We ran r²SCAN+rVV10 on the (1 0 1̄) surface plane of C₁₆H₂₀Cl₂FeMnN₆O₂ in P1̄ (terminated by 3 H over H) and found that its E_SS − E_V (filled surface states) is 0.10 eV and its half the trace of the surface stress tensor (tensile positive) is 0.0 N/m. We ran LC-ωPBE on BaSrSi in F4̄3m and found that its calculated band gap is 4.60 eV. When KSnAs in P6₃mc (+2% biaxial strain in the (10-10) plane) is calculated with DFT (PBEsol), the m_e* is 0.10 m_0. We ran r²SCAN+rVV10 on Na₂Cu₂UTe₄ in C2/m and found that its mean atoms-in-molecules (AIM) charge on Na is 0.86 e, its mean atoms-in-molecules (AIM) charge on Cu is 0.19 e, its mean atoms-in-molecules (AIM) charge on U is 1.70 e and its mean atoms-in-molecules (AIM) charge on Te is -0.95 e. We ran HSE06 hybrid DFT on a neutral W vacancy in Ta5WAl2C4 in P-3m1 (48-atom cell, from the pure elements) (remark: doubtful: it includes the strain energy of another functional's geometry) and found that its E_form is 1.07 eV. When C₇H₇NO₂Se₄ in P2₁/c is calculated with r²SCAN+D3(BJ), the formation enthalpy is -0.10 eV/atom. We ran r2SCAN meta-GGA on MoFe5Pt6 in Immm and found that its formation enthalpy is -0.31 eV/atom. We ran r2SCAN meta-GGA on NiGaCr₄Se₈ in F4̄3m (at 300 K) and found that its cubic anharmonic force as a percentage of the harmonic force at classical thermal displacements is 18, its four-phonon percentage of the total scattering rate of heat-carrying phonons is 7 and its coherences' conductivity κ_C as a percentage of total lattice thermal conductivity is 2. When a Sbᵢ center in BaSb₂Se₄ in P2₁/c (in the growth that favours it most) is calculated with r²SCAN+rVV10 with HSE06 band edges (remark: further charges may be stable), the formation energy E_f of the defect with charge +3 for a Fermi level at the top of the valence band is -0.30 eV, the formation energy E_f of the defect with charge +2 for a Fermi level at the top of the valence band is 0.53 eV, the formation energy E_f of the defect with charge +1 for a Fermi level at the top of the valence band is 1.07 eV, the formation energy E_f of the defect with charge 0 for a Fermi level at the top of the valence band is 2.15 eV and the formation energy E_f of the defect with charge -1 for a Fermi level at the top of the valence band is 3.10 eV. When hole carriers in Ca₃Rh(CN)₃ in P6₃/m is calculated with r²SCAN+SOC (remark: The undoped crystal's own electrons and holes change the coefficient by 10 μV/K or more up to 10¹⁸ per cm³ at 600 K and up to 10¹⁹ at 900 K, and the second set's often at heavier doping and lower temperature too. Those values, of which some even have their sign reversed, hang on the gap, and on giving electrons and holes the same relaxation time. r2SCAN usually makes a gap too narrow. HSE06 gives these bands a gap of 1.29 eV), the thermopower at room temperature for a doping level of 1e+18 cm⁻³ is 772 μV K⁻¹, the thermopower at room temperature for a doping level of 1e+19 cm⁻³ is 573 μV K⁻¹, the thermopower at room temperature for a doping level of 1e+20 cm⁻³ is 375 μV K⁻¹ and the thermopower at room temperature for a doping level of 1e+21 cm⁻³ is 178 μV K⁻¹. We ran r²SCAN shifted to the HSE06 gap on Ca₃Sn₂Si₄O₁₄ in C2/c and found that its index of refraction for b-polarized light (589 nm) is 1.79, its refractive index n at 44° from [100] (λ = 589 nm) is 1.79 and its refractive index (589 nm, 15° from c) is 1.83. When Cu₃SiO₄ in I4̄2m is calculated with HSE06 hybrid DFT, the hole effective mass along the heaviest direction is 9.6 m_0, the density-of-states mass m_d* for holes is 8.8 m_0 and the effective density of states for holes at room temperature is 6.6e+20 per cm³. We ran r²SCAN+rVV10 on AlSe in P6₃/mmc (at 600 K) and found that its median group velocity v_g of the heat carriers in the most thermally resistive direction is 1.4 km/s and its median lifetime of heat-carrying phonons along the direction of lowest thermal conductivity is 26 ps. When TaWMo₂As₄ in Pmm2 is calculated with r2SCAN meta-GGA, the density ρ is 10.80 g/cm³, the average nearest-neighbour interatomic distance is 2.558 Å, the lattice parameter a is 3.357 Å, the b-axis length is 6.730 Å, the length of lattice vector c is 5.827 Å and the mean distance between the arsenic site and the 6 closest atoms is 2.568 Å. We ran DD-r²SCANH with spin-orbit coupling on In₃GaS₄ in P2₁/m and found that its calculated band gap is 2.46 eV. When Pt₅Cd in P4/mmm is calculated with HSE06 hybrid DFT, the atomic volume is 15.7 A^3/atom. We ran HSE06 hybrid DFT on the (1 1 0) surface plane of BaGeP₂ in I4̄2d (10.2 Å film) and found that its calculated E_g^dir is 2.069 eV. We ran r2SCAN meta-GGA on Mg2Zn3SSe4 in Imm2 and found that its formation enthalpy is -1.12 eV/atom. When Nb2VMo in Fm-3m is calculated with SevenNet-0 (machine-learned potential), the longitudinal wave velocity of the polycrystalline aggregate is 5.373 km/s, the transverse sound velocity v_t of the polycrystalline aggregate is 1.869 km/s and the Θ_D (elastic) is 248.5 K. When Sc5Au4Sn in P4/mmm is calculated with r2SCAN meta-GGA, the net spin magnetic moment including spin–orbit interaction is 0.29 μB per formula unit. We ran r²SCAN, for the best-conducting or the mean polarisation on IrTe₂ in P2/m (remark: above a zero of ε1 at 0.32 eV that is too damped to count) and found that its lowest plasmon energy (best-conducting or mean polarization) is 20.01 eV. We ran r²SCAN+SOC on TlBaAsS₄ in P2₁/m and found that its spin splitting of the valence band is 0.00 meV, its coefficient α of the SOC-induced valence-band spin splitting is 0.00 eV Å, its conduction-electron spin splitting is 0.00 meV and its spin-splitting parameter α of the conduction band is 0.00 eV Å. When RbFePaO5 in C2/c is calculated with r²SCAN+U, the occupation n_4p per Rb atom is 6.0, the rubidium 4p band centre (filled states only, valence band top at zero) is -8.74 eV, the occupation n_3d per Fe atom is 5.7, the iron 3d band centre (filled states only, valence band top at zero) is -4.98 eV, the occupation n_6d per Pa atom is 1.6 and the protactinium 6d band centre (filled states only, valence band top at zero) is -3.08 eV. When SrAl2Te4 in I422 is calculated with r²SCAN+rVV10, the absolute value of the nuclear quadrupole coupling constant of aluminum is 1.46 MHz, the highest-frequency Al NQR line is 0.433 MHz, the principal EFG component V_zz at the Te site is -24.6 ×10²¹ V/m² and the asymmetry parameter of the electric field gradient at Te is 0.42.